First-principles data

With r2SCAN meta-GGA, we obtain for Co₂La₂P₂N (C2/m, monoclinic) a magnitude of CQ(Co) of 23.3 MHz, a highest-frequency Co NQR line of 4.88 MHz, an electric field gradient Vzz at P of 1.15 ×10²¹ V/m², a ηQ(P) of 0.13, an electric field gradient Vzz at N of 2.04 ×10²¹ V/m² and a ηQ(N) of 0.28.

With r2SCAN+SOC, we obtain for Ag7Ga (Fmmm) a density of states N(E) averaged over approximately EF ± 0.2 eV of 0.271 states/eV per atom.

With r2SCAN with spin–orbit coupling, we obtain for In₂Ag₂TeS₃ (C2, monoclinic) a VB split-off energy of 0.16 eV, a spin splitting ΔEVB of 9 meV, a valence-band linear Rashba/Dresselhaus spin-splitting coefficient of 0.46 eV Å, a conduction-band spin splitting Δc of 5 meV and a spin-splitting coefficient αCB of 0.46 eV Å.

Calculations on Bi₄CsSe₇ (C2/m, monoclinic) with r2SCAN meta-GGA yield a shear modulus of 13 GPa and a Young's modulus E of 31 GPa.

Calculations on ScTe (P6₃/mmc, hexagonal) with r2SCAN meta-GGA yield a volume-specific absorption cross-section σ_abs/V of a small sphere in H₂O (400–700 nm) of 23 μm²/μm³ and a volume-specific absorption cross-section σ_abs/V of a small sphere in H₂O (700–1350 nm) of 12 μm²/μm³.

With r2SCAN meta-GGA, we obtain for TiRaF₆ (R3̄m, rhombohedral) a distance to the convex hull of 0.0 meV atom⁻¹, an atomisation energy per atom of 5.38 eV atom⁻¹, a mass per unit volume of 5.33 g/cm3 and a ΔHf (incl. SOC) of -3.951 eV atom⁻¹.

Calculations on a randomly mixed alloy of Y₀.₂₅Ca₀.₇₅TiO₃ (Pnma, orthorhombic) with r2SCAN+U yield an enthalpy of mixing of -4.2 meV atom⁻¹, an enthalpic interaction parameter of -0.111 eV per shared site, a spin magnetisation per atom of 0.05 Bohr magnetons per atom, a mass per unit volume of 4.36 g/cm3 and a unit-cell volume increase over the Vegard value of 0.1 %.

Calculations on Se₀.₃₉Ge₀.₂₉Sb₀.₁₉Si₀.₁₃ glass with r2SCAN with HSE06's shift (remark: a learned potential made the glass; this method failed a lab check: Tauc gap, between like materials) yield a calculated optical band gap Eg from the Tauc plot of 0.822 eV.